Task: estimate the r²SCAN result for manganese distannide (MnSn2) (space group I4/mcm, #140).
Answer: net spin moment 0.00 μB/atom

Task: estimate the r²SCAN result for CoMgLa2Ca (space group P4/mmm, #123).
Answer: net spin moment 0.00 μB/atom

Q: What does r²SCAN+rVV10 give for VZrSe4 (space group C2/m, #12)?
A: The net spin moment is 0.18 μB/atom.

Task: estimate the r²SCAN+rVV10 result for Ti2Pu2O5Te2 (space group I4/mmm, #139).
Answer: net spin moment 0.91 μB/atom

Task: estimate the r²SCAN+rVV10 result for MnBiCsCl6 (space group P312, #149) (remark: the magnetic order is undecided).
Answer: net spin moment 0.56 μB/atom

Task: estimate the r²SCAN+rVV10 result for AuScS2 (space group R-3m).
Answer: net spin moment 0.00 μB/atom

Task: estimate the r²SCAN result for V12IrGa3 (space group Pmmm).
Answer: net spin moment 0.00 μB/atom

Q: What does AM05 give for TiFe5 (space group Cmmm) (remark: doubtful)?
A: The net spin moment is 1.62 μB/atom.